Rb2PuBr4 (space group C2/m, monoclinic) / r²SCAN+rVV10 / states at Fermi level with spin-orbit coupling 0.11 per eV per atom
LaMg2Ag3 (space group P4/mmm, tetragonal) / r2SCAN / field gradient Vzz (La) -21.2 ×10²¹ V/m² / field gradient's asymmetry (La) 0.00 / quadrupole coupling size (La) 106 MHz / highest NQR line (La) 22.6 MHz / field gradient Vzz (Mg) 0.34 ×10²¹ V/m² / field gradient's asymmetry (Mg) 0.00